- WMn3B4 [Pm]: r²SCAN net spin moment μS from a spin-orbit calculation 7.18 μB per formula unit
- Y5IrIn4 [P4/mmm]: r²SCAN net spin moment μS from a spin-orbit calculation 0.22 μB per formula unit
- Sc4InSbO [Cmcm]: r²SCAN net spin moment μS from a spin-orbit calculation 1.65 μB per formula unit
- KTl2F8 [C2/m]: r²SCAN net spin moment μS from a spin-orbit calculation 1.00 μB per formula unit
- Zr2Au3Zn5 [Cmc21]: r²SCAN net spin moment μS from a spin-orbit calculation 0.37 μB per formula unit
- Rb4Pu3O10 [P21/c]: r2SCAN+U net spin moment μS from a spin-orbit calculation 7.55 μB per formula unit
- RbHfH2Cl8 [P-1]: r2SCAN+rVV10 net spin moment μS from a spin-orbit calculation 1.00 μB per formula unit
- AgSnSiSe4 [I-4]: r2SCAN+rVV10 net spin moment μS from a spin-orbit calculation 0.70 μB per formula unit